DFT results

VASP (PBEsol with hybrid band edges) run on cubic BN doped with beryllium to a concentration of 10^16.8 cm⁻³ and annealed at 700 °C after growth at 1700 °C, anion share 1 and a hydrogen pressure of 10^−0.5 bar (remark: hydrogen from H2 or its compound with the anion, whichever gives it the lower chemical potential; in holes, at the solubility limit) finished: log10 of the doping limit in cm⁻³ = 16.17